Simulation summary

With r2SCAN, we obtain for MgSrBaTeO6 (F-43m) (remark: signs depend on the cell's orientation) a piezoelectric stress constant (e14) of -0.30 C/m2. Calculations on RuBi2CaO6 (C2) with r2SCAN and HSE06 (remark: signs depend on the cell's orientation) yield a piezoelectric stress constant (e14) of -2.62 C/m2, a piezoelectric stress constant (e16) of -2.56 C/m2, a piezoelectric stress constant (e21) of 2.74 C/m2, a piezoelectric stress constant (e22) of 7.89 C/m2, a piezoelectric stress constant (e23) of 3.40 C/m2 and a piezoelectric stress constant (e25) of -1.25 C/m2. Calculations on Cu2BeSnTe4 (I-4) with r2SCAN+rVV10 and r2SCAN (remark: signs depend on the cell's orientation) yield a piezoelectric stress constant (e14) of 0.02 C/m2, a piezoelectric stress constant (e15) of -0.06 C/m2, a piezoelectric stress constant (e31) of -0.02 C/m2 and a piezoelectric stress constant (e36) of -0.09 C/m2. With r2SCAN, we obtain for PtSi3As2 (P1) (remark: signs depend on the cell's orientation) a piezoelectric stress constant (e21) of 0.08 C/m2, a piezoelectric stress constant (e22) of -0.49 C/m2, a piezoelectric stress constant (e23) of 0.10 C/m2, a piezoelectric stress constant (e24) of 0.13 C/m2, a piezoelectric stress constant (e25) of 0.02 C/m2 and a piezoelectric stress constant (e26) of 0.03 C/m2. With r2SCAN+rVV10 and r2SCAN, we obtain for lithium hydrogen tartrate (P21) (remark: signs depend on the cell's orientation) a piezoelectric stress constant (e34) of 0.01 C/m2 and a piezoelectric stress constant (e36) of 0.10 C/m2.